DFT results

At the r2SCAN+D3(BJ) level, C6H4BClF3PO2 (C2/c) shows a mass density of 1.685 g/cm3, a nearest-neighbor distance averaged over all atoms of 1.255 Å, a cell length a of 23.31 Å, a lattice constant b of 8.682 Å, a lattice constant c of 9.445 Å and an interaxial angle β in the conventional cell of 92.00 deg.
According to r²SCAN, V4Al5 (I4/mmm) has an interband ε_2 at 0.5 eV of 23, an interband ε_2 at 0.75 eV of 31, an interband ε_2 at 1 eV of 26, an interband ε_2 at 1.25 eV of 24, an interband ε_2 at 1.5 eV of 27 and an interband ε_2 at 2 eV of 26.
According to SCAN, Ca5Bi2O2 (P4/mmm) has a hole conductivity effective mass (directional harmonic mean) of 0.193 m_0.
At the r2SCAN+rVV10 level, Cs2ThBr4Cl2 (C2/m) shows a ⟨V_Bader⟩(Cs) of 38.7 Å3, a ⟨V_Bader⟩(Th) of 20.6 Å3, a ⟨V_Bader⟩(Br) of 39.6 Å3 and a ⟨V_Bader⟩(Cl) of 34.2 Å3.
At the r²SCAN level, La₃Y₃Bi₃Te₂Se (Cm) (pressure: 1 GPa) shows a theoretical band-gap energy of 0.00 eV.
According to r²SCAN, Zr8NS2 (C2/m) has an electronic density of states at the Fermi level N(E_F) of 0.87 per eV per atom.
According to r2SCAN+rVV10 and r2SCAN, InGa₃Se₄ (P6₃mc) (remark: signs depend on the cell's orientation) has a piezoelectric constant d15 of 0.4 pC/N, a piezoelectric constant d31 of -0.3 pC/N and a piezoelectric constant d33 of -0.9 pC/N.
At the r2SCAN+U shifted to the HSE06 gap level, MgMnV(PO₄)₂F₂ (P1̄) shows a theoretical absorption onset relative to the band gap of 0.00 eV, a direct absorption edge (α = 10 μm⁻¹) of 1.55 eV and a photovoltaic efficiency limit of a 0.5 μm film from direct optical transitions of 26.3 %.
At the HSE06 level, holes in PrTeCl (P4/nmm) shows a highest power factor normalised by the relaxation time at 300 K of 12 ×10¹⁰ W/(m K² s), a highest power factor normalised by the relaxation time at 600 K of 25 ×10¹⁰ W/(m K² s) and a highest power factor normalised by the relaxation time at 900 K of 37 ×10¹⁰ W/(m K² s).
At the r2SCAN+rVV10 level, HfB₂(0001) [P6/mmm] grown on Ir(111) [Fm3̄m] shows a work per unit area to separate the interface into two free surfaces of 6.38 J m-2, a minimum atom–atom distance between film and substrate of 2.57 Å and a contact potential V_c of -0.81 eV.
According to r2SCAN0, Ti₂InC MAX phase (remark: without LO-TO splitting) has an ω_max(Γ) of 654 1/cm.
At the r²SCAN level, La₂ScRh₃Ge₄ (P4̄m2) shows an ε_1 at 633 nm of -2.0 and an imaginary dielectric function ε_2(633 nm) of 13.